Simulation summary

MgTaIr2 (space group Pmmm, #47) / LDA / volume per atom 14.9 A^3/atom
Ca2ZnO3 (space group Cmc21, #36), at T = 600 K / r2SCAN / phonon thermal conductivity 5.5 W/(m·K) / k_L (no isotope scattering) 5.5 W/(m·K) / lattice thermal conductivity including grain-boundary scattering (100 nm grains) 4.3 W/(m·K) / thermal diffusivity of the lattice 2.0 mm²/s / volumetric heat capacity at constant volume 2.68 MJ/(m³ K) / heat-capacity-weighted anharmonic phonon linewidth as a percentage of frequency 4.8
magnesium antimonide (space group Fdd2, #43) / r2SCAN+rVV10 / average Bader charge of Mg 1.55 e / average Bader charge of Sb -2.33 e
IrVO3 (space group P-31m, #162) / r2SCAN+U (remark: the magnetic order is undecided) / maximum local magnetic moment 0.84 μB / magnetization 0.12 T / magnitude of the spin polarisation of the Fermi-level density of states 71 %
Y5Cu2Bi (space group I4/mcm, #140) / r2SCAN / shear modulus of elasticity 22 GPa / Young's modulus 58 GPa
CuInSnSe4 (space group I-4, #82) / r2SCAN+rVV10 / electron band mass 0.13 m₀
Cu2MgSe2 (space group R-3m) / r2SCAN+SOC (remark: The undoped crystal's own electrons and holes change the coefficient by 10 μV/K or more up to 10¹⁸ per cm³ at 600 K and up to 10¹⁹ at 900 K, and the second set's often at heavier doping and lower temperature too. Those values, of which some even have their sign reversed, hang on the gap, and on giving electrons and holes the same relaxation time. r2SCAN usually makes a gap too narrow. HSE06 gives these bands a gap of 1.27 eV) / n_i at 600 K 3e+16 per cm³ / n_i at 900 K 6.1e+17 per cm³
YAl (space group Pm-3m, #221) / r2SCAN / Fermi-level DOS projected onto Y 4d orbitals (per eV per Y atom) 0.42 / Fermi-level DOS projected onto Al 3p orbitals (per eV per Al atom) 0.12
In4NAs2Sb (space group I-42m, #121), P = 0.5 GPa / r2SCAN / lattice constant a 5.958 Å / lattice constant c 11.58 Å / ρ_calc 6.018 g/cm³ / average nearest-neighbor distance 2.387 Å / mean radius of the first coordination shell around the indium site 2.200 Å
Cu3TaS4(110) [P-43m]/BeTe(110) [F-43m] stack / r2SCAN+rVV10 / minimum interfacial distance 2.15 Å
ordered ZnSe0.2S0.8 (space group I-4, #82) / HSE06 / net magnetic moment μ 0.00 μB per atom
Na2Rh2TiO6 (space group C2/m) / r2SCAN / volume per atom 11.6 A^3/atom
Cu2Ge2AsP3 (space group Pmn21) / r2SCAN / ρ_calc 4.79 g/cm³ / E_hull (compound itself excluded from the hull) 58 meV/atom / cohesive energy 3.64 eV/atom / electronic DOS g(E_F) 0.35 per eV per atom
Zr2Ir3Al (space group P63/mmc, #194) / r2SCAN / Fermi-level density of states 0.68 per eV per atom
tungsten oxytetrabromide (space group I4, #79), self-trapped hole (STH) / r2SCAN+rVV10 / trapping energy E_trap 0.31 eV / trap level above the valence band edge 1.00 eV / lattice deformation energy 0.69 eV
LaCuAl6 (space group P4/mmm) / r2SCAN / 5d-projected electron count per La site in the occupied bands 2.2 / E_F-referenced center of mass of the occupied La 5d partial DOS -2.74 eV / 4f-projected electron count per La site in the occupied bands 0.2 / E_F-referenced center of mass of the occupied La 4f partial DOS -1.44 eV / 3d-projected electron count per Cu site in the occupied bands 9.7 / E_F-referenced center of mass of the occupied Cu 3d partial DOS -4.39 eV